First-principles data

r2SCAN meta-GGA run on Mg2Ga (R32, rhombohedral) finished: conventional cell volume (hexagonal axes) = 361.5 Å³, number of formula units Z = 6, volume per atom = 20.09 Å³
BEEF-vdW run on LiThTl2 (Fm-3m, cubic) finished: conventional cell volume (16 atoms) = 437.0 Å³, volume per atom = 27.31 Å³